Computed values

* AuPd5Se8 [F-43m]: DFT (r2SCAN) mean Pd Bader volume 17.3 Å³, mean Au Bader volume 26.4 Å³, mean Se Bader volume 23.4 Å³
* Ca9In3O2 [C2/m]: DFT (r2SCAN) mean Ca Bader volume 16.3 Å³, mean In Bader volume 57.6 Å³, mean O Bader volume 16.5 Å³
* ScZr2As2 [P4/mbm]: DFT (r2SCAN) mean Sc Bader volume 13.0 Å³, mean Zr Bader volume 17.3 Å³, mean As Bader volume 24.9 Å³
* RhSb2 [P21/c]: DFT (r2SCAN) mean Rh Bader volume 18.9 Å³, mean Sb Bader volume 23.8 Å³
* Cu3F8 [P21/c]: DFT (r2SCAN) mean Cu Bader volume 7.9 Å³, mean F Bader volume 13.1 Å³
* EuHfRh2 [P4/mmm]: DFT (r2SCAN) mean Eu Bader volume 18.6 Å³, mean Hf Bader volume 12.9 Å³, mean Rh Bader volume 22.8 Å³
* Al5Pt2Y [Immm]: DFT (r2SCAN) mean Y Bader volume 16.4 Å³, mean Pt Bader volume 37.5 Å³, mean Al Bader volume 10.2 Å³
* Br8Hg2LaRb [P-1]: r2SCAN+rVV10 mean Rb Bader volume 30.5 Å³, mean La Bader volume 21.7 Å³, mean Hg Bader volume 23.9 Å³, mean Br Bader volume 39.1 Å³
* ScMoB4 [P6/mmm]: DFT (r2SCAN) mean Sc Bader volume 9.2 Å³, mean Mo Bader volume 11.8 Å³, mean B Bader volume 8.6 Å³
* C19H12O2S2 [C2/c]: r2SCAN+rVV10 mean C Bader volume 10.2 Å³, mean H Bader volume 6.1 Å³, mean O Bader volume 17.2 Å³, mean S Bader volume 23.4 Å³
* Cu2PtZn6 [P-3m1]: DFT (r2SCAN) mean Pt Bader volume 19.5 Å³, mean Cu Bader volume 12.6 Å³, mean Zn Bader volume 12.6 Å³
* AgGaLa6 [I4/mmm]: DFT (r2SCAN) mean La Bader volume 33.5 Å³, mean Ag Bader volume 31.4 Å³, mean Ga Bader volume 32.2 Å³
* Be2S3Zn [Fdd2]: DFT (r2SCAN) mean Zn Bader volume 12.5 Å³, mean Be Bader volume 2.0 Å³, mean S Bader volume 26.5 Å³
* BaNa2Sn2Sr2 [R-3m]: DFT (r2SCAN) mean Na Bader volume 11.8 Å³, mean Ba Bader volume 35.5 Å³, mean Sr Bader volume 25.7 Å³, mean Sn Bader volume 73.2 Å³
* CsMnO4 [Pnma]: DFT (r2SCAN) mean Cs Bader volume 34.0 Å³, mean Mn Bader volume 7.2 Å³, mean O Bader volume 18.1 Å³
* Fr2PdH6 [Fm-3m]: DFT (r2SCAN) mean Fr Bader volume 45.2 Å³, mean Pd Bader volume 18.3 Å³, mean H Bader volume 11.2 Å³
* FeCuP [P4/nmm]: DFT (r2SCAN) mean Fe Bader volume 9.6 Å³, mean Cu Bader volume 11.4 Å³, mean P Bader volume 15.1 Å³
* OScTiZr2 [P4/mmm]: DFT (r2SCAN) mean Sc Bader volume 12.6 Å³, mean Zr Bader volume 21.9 Å³, mean Ti Bader volume 21.9 Å³, mean O Bader volume 10.7 Å³
* Al3DyZn5 [I4/mmm]: DFT (r2SCAN) mean Dy Bader volume 16.9 Å³, mean Zn Bader volume 17.5 Å³, mean Al Bader volume 14.4 Å³
* LuMn2Si2 [I4/mmm]: DFT (r2SCAN) mean Lu Bader volume 14.1 Å³, mean Mn Bader volume 12.9 Å³, mean Si Bader volume 18.1 Å³
* Li16N8Nb2O [R-3]: DFT (r2SCAN) mean Li Bader volume 3.1 Å³, mean Nb Bader volume 12.1 Å³, mean O Bader volume 18.9 Å³, mean N Bader volume 20.6 Å³
* HfZr3 [P63/mmc]: DFT (r2SCAN) mean Hf Bader volume 27.3 Å³, mean Zr Bader volume 21.8 Å³
* Mg2Sn9Sr3 [Immm]: DFT (r2SCAN) mean Sr Bader volume 21.5 Å³, mean Mg Bader volume 8.5 Å³, mean Sn Bader volume 36.5 Å³
* Cl6CsK2Np [P21/c]: r2SCAN+U mean Cs Bader volume 39.6 Å³, mean K Bader volume 22.8 Å³, mean Np Bader volume 21.2 Å³, mean Cl Bader volume 38.2 Å³
* Co2FeNi [Cmme]: DFT (r2SCAN) mean Fe Bader volume 10.4 Å³, mean Co Bader volume 11.1 Å³, mean Ni Bader volume 11.4 Å³
* Ca2AsP [P3m1]: r2SCAN+rVV10 mean Ca Bader volume 14.5 Å³, mean As Bader volume 36.1 Å³, mean P Bader volume 34.7 Å³
* WCoP2 [P63/mmc]: DFT (r2SCAN) mean W Bader volume 14.0 Å³, mean Co Bader volume 9.5 Å³, mean P Bader volume 14.4 Å³
* WO(P2O7) [C2/m]: r2SCAN+rVV10 mean W Bader volume 8.8 Å³, mean P Bader volume 2.8 Å³, mean O Bader volume 14.8 Å³
* Al5Ba2Cu3 [Ibam]: DFT (r2SCAN) mean Ba Bader volume 26.0 Å³, mean Cu Bader volume 24.4 Å³, mean Al Bader volume 18.3 Å³
* Pt4RhY [Cmmm]: DFT (r2SCAN) mean Y Bader volume 14.9 Å³, mean Pt Bader volume 18.7 Å³, mean Rh Bader volume 16.5 Å³
* 2H-S2Ta: r2SCAN+rVV10 mean Ta Bader volume 12.6 Å³, mean S Bader volume 22.9 Å³
* Cu3FeLa2O10Sr2 [Pbam]: r2SCAN+U mean Sr Bader volume 15.7 Å³, mean La Bader volume 17.4 Å³, mean Cu Bader volume 10.5 Å³, mean Fe Bader volume 6.9 Å³, mean O Bader volume 12.1 Å³